First-principles data

Within SevenNet-l3i5 (machine-learned potential), sodium strontium iridium hydride (NaSrIrH6) in F-43m, #216 is found to have a unit cell volume of 424.9 Å³ and a number of atoms in the cell of 36.

Within r²SCAN+rVV10, gallium aluminum telluride (GaAlTe3) in Cc, #9 is found to have a cell volume (20 atoms) of 632.4 Å³.

Within PBEsol, CsErTe2 in R-3m (remark: not the ground state) is found to have a volume of the conventional unit cell (hexagonal axes) of 453.1 Å³, a number of formula units Z of 3 and a volume per atom of 37.76 Å³.

the Ti-Cu compound TiCu3 in Pm-3m, #221 was studied in PBEsol, where its unit cell volume (Z = 1) equals 51.37 Å³.

Li6SnSi2F18 in P3, #143 was studied in PBEsol, where its cell volume V (Z = 1) equals 282.2 Å³ and its volume per atom equals 10.45 Å³.

BiGaSe2Te in R3m, #160 was studied in r²SCAN+D3(BJ), where its unit-cell volume (hexagonal axes, 15 atoms) equals 402.3 Å³.

the Au-Sn compound AuSn2 in Pa-3, #205 was studied in r2SCAN, where its cell volume V equals 301.7 Å³ and its number of formula units Z equals 4.

BaZnTe2O7 in Ama2, #40 was studied in BEEF-vdW, where its conventional cell volume (44 atoms) equals 658.9 Å³.